DFT results

compound  symmetry  functional  result
Au4SnBi2Sb  I4/mmm  r2SCAN+rVV10  energy above hull 46 meV/atom; cohesive energy 3.33 eV/atom; states at Fermi level 0.40 per eV per atom; unenhanced Sommerfeld coefficient 7.60 mJ/(mol K²); density 12.54 g/cm³; formation energy with spin-orbit coupling 0.032 eV/atom
tetragonal YCuAgSi$_{2}$  #119  DFT-r2SCAN  energy above hull 43 meV/atom; cohesive energy 4.53 eV/atom; states at Fermi level 0.19 per eV per atom; unenhanced Sommerfeld coefficient 2.30 mJ/(mol K²); density 6.17 g/cm³